## Li4 O6 Rb2 U1 in P-3m1
HSE06 hybrid DFT results
calculated band gap: 4.09 eV

## O4 Ta1 V1(010) in P2₁/c, 4.7 Å film
HSE06 hybrid DFT results
calculated band gap: 2.96 eV

## CdInPuCl6 in P-31c
HSE06 hybrid DFT results
calculated band gap: 3.08 eV

## Pd1 Ru1 Si2 in Fm-3m
r2SCAN meta-GGA results
calculated band gap: 0.00 eV